Q: What does DFT (r2SCAN) give for SrCa2Zn2Ga2 in R-3m?
A: The wavelength of the dip in R(λ) is 420 nm and the R at the reflectance dip is 45 %.

Q: What does DFT (r2SCAN) give for Mg2ScTa3N6 in C2/m, No. 12?
A: The wavelength of the dip in R(λ) is 480 nm and the R at the reflectance dip is 22 %.

Q: What does DFT (r2SCAN) give for La2Sc2O5 in Imma?
A: The wavelength of the dip in R(λ) is 500 nm and the R at the reflectance dip is 14 %.

Q: What does DFT (r2SCAN) give for Nd3Ni6Ga2 in Im-3m?
A: The wavelength of the dip in R(λ) is 410 nm and the R at the reflectance dip is 48 %.

Q: What does DFT (r2SCAN) give for NaTlN in C2/m, No. 12?
A: The wavelength of the dip in R(λ) is 500 nm and the R at the reflectance dip is 58 %.

Q: What does DFT (r2SCAN) give for ScNi6Sn6 in P6/mmm, No. 191?
A: The wavelength of the dip in R(λ) is 390 nm and the R at the reflectance dip is 45 %.

Q: What does DFT (r2SCAN) give for TaVMn2 in P4/mmm, No. 123?
A: The wavelength of the dip in R(λ) is 470 nm and the R at the reflectance dip is 60 %.

Task: estimate the DFT (r2SCAN) result for La3PdCu2In3 in P-62m, No. 189.
Answer: wavelength of the dip in R(λ) 650 nm and R at the reflectance dip 54 %

Task: estimate the r2SCAN+rVV10 result for La5PS4 in I4/mmm, No. 139.
Answer: wavelength of the dip in R(λ) 560 nm and R at the reflectance dip 13 %

Q: What does r2SCAN+rVV10 give for Ca2PdSi in R3m, No. 160?
A: The wavelength of the dip in R(λ) is 480 nm and the R at the reflectance dip is 34 %.

Task: estimate the DFT (r2SCAN) result for Fr2NaHgF6 in Fm-3m, No. 225.
Answer: wavelength of the dip in R(λ) 390 nm and R at the reflectance dip 0.0 %

Q: What does DFT (r2SCAN) give for FeRh3Ga2 in P4/mmm, No. 123?
A: The wavelength of the dip in R(λ) is 660 nm and the R at the reflectance dip is 48 %.

Task: estimate the DFT (r2SCAN) result for Ca2MgAu4Sn3 in P-4m2, No. 115.
Answer: wavelength of the dip in R(λ) 540 nm and R at the reflectance dip 49 %

Task: estimate the DFT (r2SCAN) result for Sr2NiAgAs2 in P-6m2, No. 187.
Answer: wavelength of the dip in R(λ) 730 nm and R at the reflectance dip 25 %

Q: What does DFT (r2SCAN) give for HfIrAuZn in I-4m2, No. 119?
A: The wavelength of the dip in R(λ) is 400 nm and the R at the reflectance dip is 47 %.

Task: estimate the r2SCAN+rVV10 result for KSn2P2 in R-3m, No. 166.
Answer: wavelength of the dip in R(λ) 420 nm and R at the reflectance dip 34 %

Task: estimate the DFT (r2SCAN) result for Ca2Cu4GaSn3 in P-4m2, No. 115.
Answer: wavelength of the dip in R(λ) 480 nm and R at the reflectance dip 39 %

Q: What does DFT (r2SCAN) give for ScZr2Ti3N6 in C2/m, No. 12?
A: The wavelength of the dip in R(λ) is 410 nm and the R at the reflectance dip is 13 %.

Task: estimate the DFT (r2SCAN) result for TiRhZn2 in F-43m, No. 216.
Answer: wavelength of the dip in R(λ) 400 nm and R at the reflectance dip 40 %

Task: estimate the DFT (r2SCAN) result for Sm2Ru3Ge5 in Ibam.
Answer: wavelength of the dip in R(λ) 440 nm and R at the reflectance dip 42 %

Task: estimate the DFT (r2SCAN) result for CaYGa2 in Amm2, No. 38.
Answer: wavelength of the dip in R(λ) 670 nm and R at the reflectance dip 46 %

Q: What does r2SCAN+rVV10 give for La4BiTe7 in P-4m2?
A: The wavelength of the dip in R(λ) is 670 nm and the R at the reflectance dip is 25 %.

Task: estimate the DFT (r2SCAN) result for Sr2AuIn5 in Cmcm.
Answer: wavelength of the dip in R(λ) 550 nm and R at the reflectance dip 59 %

Q: What does DFT (r2SCAN) give for HfNb2Zn in P4/mmm?
A: The wavelength of the dip in R(λ) is 520 nm and the R at the reflectance dip is 55 %.